Computed values

NbMo2TiTe8 (#25)
functional: rev-vdW-DF2
unit-cell volume (12 atoms): 310.2 Å³

SiO2 (#46)
functional: r2SCAN0
unit-cell volume: 184.4 Å³
number of atoms in the cell: 12

PtHfSi (#62)
functional: PBEsol
unit cell volume (Z = 4): 189.0 Å³

Cd4SSe3 (#115)
functional: SG4
cell volume V: 218.9 Å³
number of atoms in the cell: 8

L12 Pt3Cr (#221)
functional: MS2
cell volume (4 atoms): 57.38 Å³

InPbCsCl6 (#149)
functional: HSE06
conventional cell volume: 339.1 Å³
number of formula units Z: 1

TaSe2 (#194)
functional: vdW-DF-cx
cell volume (Z = 2): 127.3 Å³
volume per atom: 21.21 Å³

Ti2CoS4 (#12)
functional: r2SCAN
unit-cell volume (Z = 2): 217.6 Å³

NaCl-type NdN
functional: r2SCAN
volume of the conventional unit cell: 133.7 Å³
number of formula units Z: 4

Ti3Ge2 (#127)
functional: r2SCAN
cell volume V (10 atoms): 159.9 Å³

cubic Laves phase Al2U
functional: r2SCAN
volume of the unit cell (24 atoms): 472.8 Å³

CoSi2 (#58)
functional: r2SCAN
cell volume (Z = 2): 78.71 Å³
volume per atom: 13.12 Å³

GeSn2Te3 (#12)
functional: PET-OMat-S (machine-learned potential)
unit cell volume (12 atoms): 369.9 Å³
volume per atom: 30.83 Å³

AgPt2Cr (#123)
functional: BEEF-vdW
volume of the unit cell (4 atoms): 62.89 Å³

rocksalt ZrC (#225)
functional: SevenNet-0 (machine-learned potential)
unit cell volume: 105.3 Å³
number of formula units Z: 4

ThP (#225)
functional: PBE
unit-cell volume (Z = 4): 200.9 Å³